Simulation summary

1. cesium barium calcium hydride Cs3BaCa2H9 (P-3m1, trigonal): r2SCAN number of electrons in occupied 5p states per Cs atom 6.0, centroid of the occupied Cs 5p PDOS (E_VBM = 0) -7.70 eV, number of electrons in occupied 5p states per Ba atom 6.0, centroid of the occupied Ba 5p PDOS (E_VBM = 0) -11.74 eV, number of electrons in occupied 1s states per H atom 1.7, centroid of the occupied H 1s PDOS (E_VBM = 0) -0.66 eV
2. C12H12N4S2 (P2_1/c, monoclinic): HSE06 calculated energy band gap 3.80 eV
3. Si2Te5 (C2/m, monoclinic): PBEsol (remark: doubtful: it relaxed to a cell whose proportions differ from the given one's by over 8%) DOS within ~0.2 eV of E_F 0.247 states/eV per atom
4. intermetallic Ag4Mg2InGa (P4/mmm, tetragonal): r2SCAN (remark: without LO-TO splitting) highest optical phonon frequency at Γ 236 cm^-1
5. nickel palladium telluride Ni3Pd5Te (C2/m, monoclinic): r2SCAN ΔE_f -0.08 eV per atom
6. C2/m Pt3Si(110) on P21/c ZrO2(110): r²SCAN+rVV10 shortest distance across the interface 1.69 Å, interfacial dipole energy 1.80 eV
7. potassium thallium fluoride K5TlF6 (C2/m, monoclinic): r2SCAN closest K–F contact distance 2.62 Å, closest Tl–F contact distance 2.74 Å
8. intermetallic La4Y4Sc (I4/mmm, tetragonal): r2SCAN volume scaling exponent of the magnetic moment 2.03
9. intermetallic TaNb14Pt (Cmmm, orthorhombic): r2SCAN spectral width of the indefinite-permittivity range 0.00 eV, absorptive part ε_2 of the interband dielectric function averaged from 800 to 2500 nm 51
10. calcium zirconium oxide Ca2Zr3O8 (C2/m, monoclinic): r2SCAN bulk modulus K 122 GPa
11. SrSn3Se4 (Pm): r²SCAN + spin-orbit coupling (remark: The undoped crystal's own electrons and holes change the coefficient by 10 μV/K or more up to 10¹⁸ per cm³ at 900 K, and the second set's often at heavier doping and lower temperature too. Those values hang on the gap, and on giving electrons and holes the same relaxation time. r2SCAN usually makes a gap too narrow. HSE06 gives these bands a gap of 0.83 eV) Seebeck coefficient S (undoped, DOS scattering, 600 K) 159 μV K⁻¹, Seebeck coefficient S (undoped, DOS scattering, 900 K) 149 μV K⁻¹
12. CdSiN2 (I-42d, tetragonal), +1.2% biaxial strain in the (001) plane: HSE06 a-axis length 4.852 Å, c-axis length 8.042 Å, calculated density 5.911 g/cc, average nearest-neighbour interatomic distance 1.885 Å, distance from cadmium to the closest atom in its first coordination shell 2.294 Å, longest Cd–neighbour distance in the first coordination sphere 2.294 Å
13. tin selenide SnSe2 (Fd-3m, cubic): r²SCAN+rVV10 convex hull distance ΔE_hull 6 meV atom⁻¹, cohesive energy E_c 3.39 eV per atom, calculated density 5.77 g/cc, ΔH_f (incl. SOC) -0.433 eV per atom [measured: SnSe2 (P-3m1): cohesive energy 3.03 eV per atom (heats of formation), formation enthalpy -125 kJ/mol (298 K); SnSe2 (trigonal, P-3m1): density 6.01 g/cm³]
14. Cd3MgSe2Te2 (Cmm2, orthorhombic), Bi_Te defect, 1 in 8: LDA (remark: doubtful: the moment doesn't fit the electron count, so bands are partly filled on this k-mesh) total spin moment per cell 0.532 μ_B, maximum spin magnetic moment on a single atom 0.123 μ_B
15. spinel Sc2MgS4, Sc_Mg defect: r²SCAN with HSE06 band edges (+/0) donor level above the valence band 2.59 eV, (+/0) donor level below the conduction band 0.04 eV
16. La2Ni3PtGa4 (P-4m2): r2SCAN number of electrons in occupied 5d states per Pt atom 8.9, band center ε_5d − E_F of occupied Pt states -3.77 eV, number of electrons in occupied 4s states per Ga atom 1.2, band center ε_4s − E_F of occupied Ga states -6.59 eV, number of electrons in occupied 4p states per Ga atom 2.3, band center ε_4p − E_F of occupied Ga states -2.88 eV